Simulation summary

r2SCAN predicts that Y2SbSe in #59 has a r2SCAN superconducting coherence length in the clean limit of 3671 nm, a London magnetic penetration depth of the defect-free crystal from r2SCAN of 54 nm, a λep⟨(ħω)²⟩ with the r²SCAN functional of 85 meV² and a r2SCAN logarithmically averaged phonon energy ħω_log of 13.2 meV.

r2SCAN gives the Dy-Ir-Al compound Dy2Ir3Al in #166 a r2SCAN superconducting coherence length in the clean limit of 4566 nm, a London magnetic penetration depth of the defect-free crystal from r2SCAN of 54 nm, a λep⟨(ħω)²⟩ with the r²SCAN functional of 84 meV², a r2SCAN logarithmically averaged phonon energy ħω_log of 11.8 meV and a defect-free depairing current density jdp of 1 MA/cm².